According to DFT (r2SCAN), hexagonal Sr₂Pt₁₂Ge₇ (space group P6̄, hexagonal) has an energy above hull of 23 meV/atom, a cohesive energy of 5.32 eV/atom, a states at Fermi level of 0.37 per eV per atom, an unenhanced Sommerfeld coefficient of 18.3 mJ/(mol K²), a density of 13.92 g/cm³ and a formation energy with spin-orbit coupling of -0.575 eV/atom. According to DFT (r2SCAN), Fe5IrPt2 (space group I4/mmm) has an energy above hull of 54 meV/atom, a cohesive energy of 5.42 eV/atom, a states at Fermi level of 0.76 per eV per atom, an unenhanced Sommerfeld coefficient of 14.24 mJ/(mol K²), a density of 13.27 g/cm³ and a formation energy with spin-orbit coupling of -0.193 eV/atom.